formula & symmetry & system & functional & result \\
\hline
Zr3SSe3Te2 & #156 & - & r2SCAN+D3(BJ) & near-Fermi-level density of states (DOS, window half-width ≈ 0.2 eV) 0.181 states/eV per atom \\
Ta-Nb-W-Ru compound Ta2NbWRu2 & #65 & uniaxial [001] strain of +3%, laterally clamped & r2SCAN-L & near-Fermi-level density of states (DOS, window half-width ≈ 0.2 eV) 0.691 states/eV per atom \\
C40 TiSi2 & #180 & - & v2-sregTM & near-Fermi-level density of states (DOS, window half-width ≈ 0.2 eV) 0.389 states/eV per atom \\
TaNbIr6 & P-6m2 & +4.5% biaxial strain in the (0001) plane, other dimensions held & TM & near-Fermi-level density of states (DOS, window half-width ≈ 0.2 eV) 0.430 states/eV per atom; ΔE vs. the undeformed cell 135.2 meV per atom; half-trace of the in-plane stress tensor (compression negative) 29.02 GPa \\